{"compound": "Zn2Tl3NaF8", "space_group": "P-3m1", "method": "r2SCAN shifted to the HSE06 gap", "no(589 nm)": 1.73, "index of refraction along c at a wavelength of 589 nm": 1.77}
{"compound": "Mn2MgNa2O6", "space_group": "R-3", "method": "r2SCAN+U shifted to the HSE06 gap", "no(589 nm)": 2.24, "index of refraction along c at a wavelength of 589 nm": 1.98}